{"compound": "HgZrF6", "space_group": "R-3", "method": "DFT-r2SCAN", "remark": "doubtful: it relaxed to a cell whose proportions differ from the given one's by over 8%", "unit cell volume (hexagonal axes) [Å³]": 395.1, "number of formula units Z": 3}
{"compound": "MoFe2Al", "space_group": "Fm-3m", "method": "MACE-MPA-0 (machine-learned potential)", "conventional cell volume [Å³]": 201.3, "number of atoms in the cell": 16, "volume per atom [Å³]": 12.58}
{"compound": "SiO2", "space_group": "P213", "method": "PET-OMat-S+D3(BJ) (machine-learned potential)", "volume of the conventional unit cell (24 atoms) [Å³]": 346.8}
{"compound": "SrSiO3", "space_group": "R-3", "method": "DFT-HSE06", "conventional cell volume (hexagonal axes) [Å³]": 347.9, "number of formula units Z": 6, "volume per atom [Å³]": 11.60}
{"compound": "In3Te2Se2", "space_group": "R-3m", "method": "r2SCAN+rVV10", "conventional cell volume (hexagonal axes) [Å³]": 591.6, "number of atoms in the cell": 21}
{"compound": "PbPa2ZrO8", "space_group": "I-4", "method": "DFT-r2SCAN", "cell volume V (24 atoms) [Å³]": 324.0}
{"compound": "NbO(SeO3)F", "space_group": "P21/c", "method": "r2SCAN+rVV10", "conventional cell volume (28 atoms) [Å³]": 404.3}
{"compound": "AgCu6", "space_group": "R-3m", "method": "MACE-MPA-0 (machine-learned potential)", "cell volume V (hexagonal axes) [Å³]": 273.9, "number of atoms in the cell": 21}